r2SCAN+U run on Ag3NiF6 [P21/c] finished: volume of the conventional unit cell (20 atoms) = 267.6 Å³
TM run on cubic perovskite BaNbO3 [Pm-3m] finished: conventional cell volume = 68.89 Å³, number of formula units Z = 1, volume per atom = 13.78 Å³
DFT-r2SCAN run on V2MoB4 [Immm] finished: volume of the unit cell = 123.8 Å³, number of atoms in the cell = 14
DFT-HSE06 run on cubic Al₃Ge [Fm-3m, #225] finished: volume of the unit cell (Z = 4) = 277.7 Å³, volume per atom = 17.35 Å³
DFT-r2SCAN run on orthorhombic Ag₅Al₆ [Immm, #71] finished: volume of the conventional unit cell (22 atoms) = 375.5 Å³
DFT-PBEsol run on Li2Pt [P63/mmc] finished: unit cell volume (Z = 2) = 78.86 Å³
DFT-r2SCAN run on Hf2ZrB6 [P6/mmm] finished: unit cell volume (Z = 1) = 90.18 Å³, volume per atom = 10.02 Å³
rMS-RPBEl run on tetragonal ScRuSn₅ [P4/mmm, #123] finished: unit cell volume = 160.1 Å³, number of atoms in the cell = 7
r2SCAN+rVV10 run on USnTe4 [Cmc21] finished: volume of the conventional unit cell = 824.6 Å³, number of atoms in the cell = 24, volume per atom = 34.36 Å³
DFT-PBEsol run on orthorhombic Ba₂BiO₂(AsO₄) [Cmc2₁, #36] finished: cell volume V (40 atoms) = 739.6 Å³
DFT-PBE run on Li4NCl [R-3m] finished: volume of the conventional unit cell (hexagonal axes) = 231.1 Å³, number of formula units Z = 3, volume per atom = 12.84 Å³
DFT-PBE run on monoclinic Pt₂InSb [P2₁/m, #11] finished: unit cell volume (8 atoms) = 159.2 Å³
r2SCAN+U run on cubic MnO [Pa-3, #205] finished: cell volume = 192.6 Å³, number of atoms in the cell = 16
SevenNet-l3i5 (machine-learned potential) run on tetragonal CaRuO₃ [I4/mcm, #140] finished: unit cell volume (20 atoms) = 235.9 Å³
DFT-PBE run on trigonal Ti₃CN₂ [P-3m1, #164] finished: unit cell volume = 58.65 Å³, number of formula units Z = 1
DFT-r2SCAN run on orthorhombic NiIrO₄ [Cmmm, #65] finished: cell volume (12 atoms) = 121.8 Å³